r2SCAN run on LuNaCs2F6 [No. 225] finished: volume of the conventional unit cell (Z = 4) = 721.3 Å³, volume per atom = 18.03 Å³
rev-vdW-DF2 run on AlSCl [C2/m] finished: cell volume (12 atoms) = 283.2 Å³